Simulation summary

Ni3Te2Se4 (C2/m) by DFT (r2SCAN) → volume 20 Å3/atom